Simulation summary

We ran r²SCAN+rVV10 on VWB3 (space group Cmcm) (partner: Cu(001)) and found that its work of adhesion to Cu(001) by r2SCAN+rVV10 is 4.19 J/m².